Formula  Symmetry  Functional  Result
melilite-type Y2Be2GeO7  -  r²SCAN  Y-site Vzz -12.0 ×10²¹ V/m²; EFG asymmetry parameter η at the Y site 0.02; Be-site Vzz -0.45 ×10²¹ V/m²; EFG asymmetry parameter η at the Be site 0.66; abs(CQ) for Be 0.576 MHz; highest Be NQR frequency 0.308 MHz
Hf5NbZn4  P4/mmm, No. 123  r²SCAN  Nb-site Vzz 7.99 ×10²¹ V/m²; EFG asymmetry parameter η at the Nb site 0.00; abs(CQ) for Nb 61.8 MHz; highest Nb NQR frequency 10.3 MHz
CsPaH2Cl8  P-1  r2SCAN+rVV10  H-site Vzz 2.29 ×10²¹ V/m²; EFG asymmetry parameter η at the H site 0.01; abs(CQ) for H 0.158 MHz; highest H NQR frequency 0.119 MHz
RbMg4BiSb2  P4/mmm, No. 123  r2SCAN+rVV10  Sb-site Vzz -0.52 ×10²¹ V/m²; EFG asymmetry parameter η at the Sb site 0.00; abs(CQ) for Sb 6.87 MHz; highest Sb NQR frequency 2.06 MHz
Sc6HfZr5  C2/m, No. 12  r²SCAN  Hf-site Vzz 0.93 ×10²¹ V/m²; EFG asymmetry parameter η at the Hf site 0.01; abs(CQ) for Hf 76.0 MHz; highest Hf NQR frequency 16.3 MHz
Y6Pd2C  P21/c  r²SCAN  Pd-site Vzz 7.46 ×10²¹ V/m²; EFG asymmetry parameter η at the Pd site 0.07; abs(CQ) for Pd 119 MHz; highest Pd NQR frequency 35.7 MHz; C-site Vzz -0.24 ×10²¹ V/m²; EFG asymmetry parameter η at the C site 0.32
Y5Ir4Sn  P4/mmm  r²SCAN  Sn-site Vzz -20.8 ×10²¹ V/m²; EFG asymmetry parameter η at the Sn site 0.00
CsPbAsS4  P2_1, No. 4  r2SCAN+rVV10  As-site Vzz 2.25 ×10²¹ V/m²; EFG asymmetry parameter η at the As site 0.19; abs(CQ) for As 16.9 MHz; highest As NQR frequency 8.52 MHz
Fr2RbCmCl6  Fm-3m, No. 225  r2SCAN+rVV10  Fr-site Vzz 0.00 ×10²¹ V/m²; Rb-site Vzz 0.00 ×10²¹ V/m²; Vzz(Cm) 0.00 ×10²¹ V/m²; Cl-site Vzz 1.43 ×10²¹ V/m²; EFG asymmetry parameter η at the Cl site 0.00; abs(CQ) for Cl 2.83 MHz
K8SnSb4  Fd-3m, No. 227  r2SCAN+rVV10  Sn-site Vzz 0.00 ×10²¹ V/m²; Sb-site Vzz 38.4 ×10²¹ V/m²; EFG asymmetry parameter η at the Sb site 0.00; abs(CQ) for Sb 505 MHz; highest Sb NQR frequency 151 MHz
Cs2AlCl5  P2_1/c, No. 14  r2SCAN+rVV10  Al-site Vzz -0.39 ×10²¹ V/m²; EFG asymmetry parameter η at the Al site 0.32; abs(CQ) for Al 1.38 MHz; highest Al NQR frequency 0.406 MHz
SrRhSn2  Cmcm, No. 63  r²SCAN  Sr-site Vzz -5.39 ×10²¹ V/m²; EFG asymmetry parameter η at the Sr site 0.78; abs(CQ) for Sr 39.7 MHz; highest Sr NQR frequency 6.29 MHz; Rh-site Vzz -3.72 ×10²¹ V/m²; EFG asymmetry parameter η at the Rh site 0.00
LaMgGa3  I-4m2  r²SCAN  La-site Vzz 7.68 ×10²¹ V/m²; EFG asymmetry parameter η at the La site 0.00; abs(CQ) for La 38.2 MHz; highest La NQR frequency 8.20 MHz; Mg-site Vzz -1.41 ×10²¹ V/m²; EFG asymmetry parameter η at the Mg site 0.00
Y3RhSe2  Immm, No. 71  r²SCAN  Rh-site Vzz -11.9 ×10²¹ V/m²; EFG asymmetry parameter η at the Rh site 0.17; Se-site Vzz 2.62 ×10²¹ V/m²; EFG asymmetry parameter η at the Se site 0.06
CaNpP2  R-3m, No. 166  r²SCAN  Ca-site Vzz -0.79 ×10²¹ V/m²; EFG asymmetry parameter η at the Ca site 0.00; abs(CQ) for Ca 0.783 MHz; highest Ca NQR frequency 0.168 MHz; P-site Vzz -0.49 ×10²¹ V/m²; EFG asymmetry parameter η at the P site 0.00
Nb3B2As  P6_3/mmc, No. 194  r²SCAN  B-site Vzz 0.17 ×10²¹ V/m²; EFG asymmetry parameter η at the B site 0.00; abs(CQ) for B 0.163 MHz; highest B NQR frequency 0.081 MHz; As-site Vzz -4.81 ×10²¹ V/m²; EFG asymmetry parameter η at the As site 0.00